{"formula": "Cl4 Cs2 I2 Ta1", "sg": "I4/mmm", "xc": "hybrid DFT (HSE06)", "volume of the unit cell (Z = 2) [Å³]": 673.8}
{"formula": "LaYO2Se", "sg": "P21/m", "xc": "DFT (r2SCAN)", "volume of the unit cell (Z = 2) [Å³]": 203.3}
{"formula": "B4 Co4 Na1", "sg": "P4₂/n", "xc": "DFT (r2SCAN)", "volume of the unit cell [Å³]": 175.3, "number of formula units Z": 2}
{"formula": "Br1 H2 O2 Pu1", "sg": "P2₁/m", "xc": "DFT (r2SCAN)", "volume of the unit cell [Å³]": 161.8, "number of atoms in the cell": 12}
{"formula": "Ag2PbGeS2Se2", "sg": "C2", "xc": "DFT (PBEsol)", "volume of the unit cell (Z = 2) [Å³]": 374.0}
{"formula": "WCoCuAl", "sg": "P4mm", "xc": "SOGGA", "volume of the unit cell [Å³]": 49.92, "number of atoms in the cell": 4}
{"formula": "Mg3 Sn1", "sg": "I4/mmm", "xc": "DFT (r2SCAN)", "volume of the unit cell (Z = 2) [Å³]": 179.1}
{"formula": "W2S3Se", "sg": "Pmm2", "xc": "PBE+D3(BJ)", "volume of the unit cell [Å³]": 216.5, "number of formula units Z": 2}
{"formula": "Sb2Se2BrCl", "sg": "Pm", "xc": "rev-vdW-DF2", "volume of the unit cell [Å³]": 173.9, "number of formula units Z": 1}
{"formula": "rhombohedral CsGeCl3", "sg": "R3m", "xc": "SevenNet-l3i5+D3(BJ) (machine-learned potential)", "volume of the unit cell (hexagonal axes) [Å³]": 468.2, "number of formula units Z": 3}
{"formula": "Al6AsP5", "sg": "P31m", "xc": "SevenNet-l3i5 (machine-learned potential)", "volume of the unit cell (Z = 1) [Å³]": 254.9}
{"formula": "Ga1 Lu1 O4 Zn1", "sg": "R3m", "xc": "DFT (r2SCAN)", "volume of the unit cell (hexagonal axes) [Å³]": 250.9, "number of atoms in the cell": 21}